crystal & symmetry & case & functional & non-dissociative NH3 adsorption energy with the r2SCAN functional [eV] \\
\hline
CaCu5-type Cu5Sr & - & (10-10) surface plane & DFT (r2SCAN) & -0.67 \\
Hg2Sr3Tl & Cmmm & (010) surface plane & DFT (r2SCAN) & -0.70 \\
stannite Cu2SiTe4Zn & I-42m & (102) surface plane & DFT (r2SCAN) & -1.44 \\